monoclinic CuSbS3 [C2/m]; DFT-r2SCAN; unit-cell volume: 508.0 Å³; number of formula units Z: 4
triclinic Hg2B2O5 [P-1]; DFT-PBE; cell volume: 298.7 Å³; number of atoms in the cell: 18
tetragonal Ca2Cu3GaAl4 [P-4m2]; DFT-r2SCAN; cell volume (Z = 1): 181.9 Å³
rhombohedral La3Cu2 [R-3]; DFT-r2SCAN; cell volume V (hexagonal axes): 1232 Å³; number of formula units Z: 9; volume per atom: 27.38 Å³
orthorhombic Ba3Pt3Ga8 [Immm]; DFT-r2SCAN; cell volume V: 635.9 Å³; number of formula units Z: 2; volume per atom: 22.71 Å³
TlAgZn2S4 [I-42m]; DFT-r2SCAN; unit cell volume (16 atoms): 358.4 Å³
tetragonal Sr3LaO4 [P4/nmm]; DFT-r2SCAN; volume of the conventional unit cell: 274.1 Å³; number of atoms in the cell: 16
monoclinic RbPd2As2 [C2/m]; DFT-r2SCAN; unit-cell volume (10 atoms): 251.5 Å³